Au₆PdAl [I4/mmm, No. 139]; TM; cell volume V (Z = 2): 262.3 Å³